## ScAlN₂ (space group #156)
PET-OMAD-S (machine-learned potential) results
unit-cell volume (4 atoms): 49.02 Å³

## PbMgGa₂N₄ (space group #121)
r²SCAN results
cell volume V (16 atoms): 209.8 Å³

## Ir₃Zn (space group #123)
PBEsol results
unit cell volume (4 atoms): 55.51 Å³

## TaSnS₄ (space group #164)
optB88-vdW results
conventional cell volume: 256.2 Å³
number of atoms in the cell: 12

## CdHgCa2S4 (space group P3m1)
PBE+D3 results
unit cell volume: 225.3 Å³
number of formula units Z: 1

## Sc5AgGa4 (space group P4/mmm)
r²SCAN results
unit cell volume (10 atoms): 189.1 Å³
volume per atom: 18.91 Å³

## hcp Hf (space group P63/mmc)
r²SCAN results
volume of the conventional unit cell: 44.47 Å³
number of atoms in the cell: 2

## CaScCCl (space group #186)
r²SCAN results
conventional cell volume: 157.9 Å³
number of formula units Z: 2

## Cd₂Sb₂O₇ (cadmium pyroantimonate) (space group #12)
LDA results
remark: doubtful: it relaxed to a cell whose proportions differ from the given one's by over 8%
volume of the conventional unit cell: 327.0 Å³
number of atoms in the cell: 22
volume per atom: 14.86 Å³

## L12 Ni₃Fe
PBEsol results
unit-cell volume: 42.38 Å³
number of formula units Z: 1

## Cs₂PtC₂ (space group #164)
r²SCAN results
conventional cell volume: 146.8 Å³
number of atoms in the cell: 5

## Ni4Ga3Ge (space group P4/mmm)
SevenNet-l3i5 (machine-learned potential) results
remark: doubtful: it relaxed to a cell whose proportions differ from the given one's by over 8%
volume of the conventional unit cell: 100.4 Å³
number of formula units Z: 1
volume per atom: 12.55 Å³

## Cs4K2Rb2SeS3 (space group Fmm2)
r²SCAN results
cell volume V (48 atoms): 2037 Å³

## MgPd₂Ga (space group #194)
r2SCAN+D3(BJ)-ATM results
cell volume V (Z = 2): 130.8 Å³

## ReOs₂Al₃Ge₂ (space group #99)
r²SCAN results
unit cell volume (8 atoms): 111.6 Å³

## Sn₃Ge₂ (space group #160)
PBEsol results
conventional cell volume (hexagonal axes): 896.5 Å³
number of formula units Z: 6

## BaSrZr₂O₆ (space group #65)
SevenNet-0 (machine-learned potential) results
conventional cell volume: 299.3 Å³
number of atoms in the cell: 20
volume per atom: 14.96 Å³

## LaThGeSi₃ (space group #44)
HSE06 results
volume of the conventional unit cell: 258.5 Å³
number of formula units Z: 2

## Ba2In2O5 (space group P21/c)
MACE-MPA-0+D3(BJ) (machine-learned potential) results
cell volume: 415.1 Å³
number of formula units Z: 2

## Ni2SbTe2 (space group P63/mmc)
r²SCAN results
conventional cell volume: 217.3 Å³
number of formula units Z: 2
volume per atom: 21.73 Å³

## AgGaZn₅ (space group #123)
PBEsol results
cell volume V: 111.5 Å³
number of atoms in the cell: 7

## TlNaF₂ (space group #166)
r2SCAN+D3(BJ) results
unit-cell volume (hexagonal axes, 12 atoms): 191.5 Å³

## NaCaSb (space group #216)
PET-MAD-S 1.6 (machine-learned potential) results
unit cell volume (12 atoms): 395.8 Å³

## Ag₂HgSiSe₃S (space group #8)
r2SCAN+rVV10 results
unit cell volume (Z = 2): 387.8 Å³

## FrRb₂Br₃ (space group #164)
r2SCAN+rVV10 results
unit cell volume: 259.0 Å³
number of atoms in the cell: 6
volume per atom: 43.16 Å³

## Sn₃SSe₅ (space group #8)
rev-vdW-DF2 results
conventional cell volume: 463.7 Å³
number of formula units Z: 2
volume per atom: 25.76 Å³

## rock salt magnesium monosulfide
r²SCAN results
unit-cell volume (8 atoms): 141.0 Å³

## K₂AgCoH₆ (space group #164)
HSE06 results
conventional cell volume: 142.4 Å³
number of atoms in the cell: 10
volume per atom: 14.24 Å³

## Au₂B (space group #194)
HSE06 results
unit-cell volume: 86.02 Å³
number of formula units Z: 2

## CmCl₃ (space group #176)
PBEsol+U results
unit-cell volume: 194.2 Å³
number of atoms in the cell: 8
volume per atom: 24.28 Å³

## NiZrF₆ (space group #225)
PET-OMat-S (machine-learned potential) results
unit cell volume: 527.3 Å³
number of atoms in the cell: 32
volume per atom: 16.48 Å³

## chalcopyrite copper indium selenide
r²SCAN results
unit cell volume (Z = 4): 393.0 Å³